First-principles data

compound & symmetry & method & density of states at the Fermi level [per eV per atom] \\
\hline
Zr$_{3}$Ag$_{2}$Zn & P4/mmm & r²SCAN & 0.68 \\
ordered TiIn$_{0.75}$Ga$_{0.25}$ & P4/mmm & r²SCAN & 0.53 \\
Ni5Si2 & Cccm & r²SCAN & 0.49 \\
ScNiPtGa & P-3m1 & r²SCAN & 0.58 \\